Computed values

ordered Cs0.25K0.75I (Pm-3m) by PBEsol (remark: doubtful) => thermodynamic Grüneisen parameter γth at 300 K 1.697